DFT results

| Crystal | Space group | Case | Method | Remark | Result |
|---|---|---|---|---|---|
| Hf2GeSb | P63/mmc | - | r²SCAN | - | main component V_zz of the EFG tensor at Hf -7.24 ×10²¹ V/m²; electric field gradient asymmetry η at the hafnium nucleus 0.00; absolute value of eQV_zz/h at the hafnium nucleus 590 MHz; highest-frequency Hf NQR line 126 MHz; main component V_zz of the EFG tensor at Ge 2.22 ×10²¹ V/m²; electric field gradient asymmetry η at the germanium nucleus 0.00 |
| orthorhombic disilicon dinitride oxide (100) on trirutile magnesium bismuthate (101) | - | - | r2SCAN+rVV10 | - | shortest interatomic distance across the interface 1.61 Å |
| SmOs4B4 | P42/n | - | r²SCAN | - | shear modulus of elasticity 104 GPa; modulus of elasticity 277 GPa; Poisson ratio (ν) 0.33; theoretical density 13.9 g/cm³; B 273 GPa; universal anisotropy index (5G_V/G_R + K_V/K_R − 6) 0.82 |
| potassium germanyl phosphate | Pna21 | As at the Ge position (As_Ge), site 4a at 0.25 0.75 0.81, in the growth that favours it most | r2SCAN with HSE06 band edges | further charges may be stable | formation energy with the Fermi level at midgap 0.41 eV |
| cubic barium sulfide (100) covered by tetragonal AlInP2(001) [zincblende (100)] | - | - | r2SCAN+rVV10 with HSE06 band edges | - | barrier height for holes going from the film to the substrate 1.00 eV; barrier height for electrons going from the substrate to the film 0.12 eV |
| K3La3SnS8 | R-3m | - | r2SCAN+rVV10 | - | Sn 5s-band center vs. VBM (occupied states) -6.80 eV; 5p orbital population per Sn atom (occupied states) 1.9; 3p orbital population per S atom (occupied states) 4.9; S 3p-band center vs. VBM (occupied states) -1.05 eV |
| K2AuPO4 | P21/m | at 300 K | r²SCAN | - | median free path of the heat carriers 14 nm; median group velocity of heat-carrying phonons 1.8 km s⁻¹ |
| YZn4Ga2 | Cmmm | (110) slab, 11.6 Å film | GGA-PBEsol | - | density of electronic states g(E) within roughly 0.2 eV on either side of the Fermi level 0.346 states/eV per atom |